First-principles data

Within r²SCAN, GaAlNSb (P2/m, no. 10) is found to have a cell volume of 173.3 Å³ and a number of atoms in the cell of 8.
Within GAM, Ti2Ag (I4/mmm) is found to have a volume of the unit cell (6 atoms) of 106.5 Å³ and a volume per atom of 17.74 Å³.
Within r²SCAN+rVV10, Al2SnS4 (Cccm) is found to have a unit cell volume of 624.1 Å³ and a number of formula units Z of 4.
K3(NO2)2I (C2/m, no. 12) was studied in r²SCAN, where its cell volume V equals 471.6 Å³, its number of formula units Z equals 2 and its volume per atom equals 23.58 Å³.
BaAlInPo4 (I222) was studied in PET-MAD-S 1.6 (machine-learned potential), where its conventional cell volume (14 atoms) equals 553.7 Å³.
ordered Al0.5In0.5OCl (Pmm2, no. 25) was studied in PBEsol+D3(BJ), where its conventional cell volume equals 98.80 Å³, its number of atoms in the cell equals 6 and its volume per atom equals 16.47 Å³.
Within r²SCAN+SOC, Pt6GaSb (Fm-3m) is found to have a unit-cell volume (Z = 4) of 503.8 Å³.
Pb3CdTe4 (Pmmm, no. 47) was studied in GGA-PBEsol, where its unit-cell volume (8 atoms) equals 254.5 Å³ and its volume per atom equals 31.81 Å³.
Within EAM (force field), Pd2Au (I4/mmm, no. 139) is found to have a unit-cell volume (6 atoms) of 92.83 Å³.
dhcp Pd was studied in LDA, where its unit cell volume (4 atoms) equals 56.86 Å³.
Within CHGNet 0.3.0 (machine-learned potential), L12 Pt3Pb (Pm-3m) is found to have a cell volume V (Z = 1) of 70.59 Å³.
PtSi (Pm-3m, no. 221) was studied in GGA-PBE, where its unit-cell volume equals 29.17 Å³, its number of atoms in the cell equals 2 and its volume per atom equals 14.59 Å³.
YAgNi (Imma, no. 74) was studied in r²SCAN+rVV10, where its unit cell volume (Z = 4) equals 214.9 Å³ and its volume per atom equals 17.91 Å³.
La2PtAu (R3m) was studied in HSE06, where its cell volume V (hexagonal axes, 12 atoms) equals 348.4 Å³.
UB12 (Fm-3m, no. 225) was studied in PBEsol+SOC, where its cell volume equals 407.1 Å³ and its number of formula units Z equals 4.
Y3CuTe2 (C2/m, no. 12) was studied in r²SCAN+rVV10, where its volume of the unit cell (24 atoms) equals 653.3 Å³.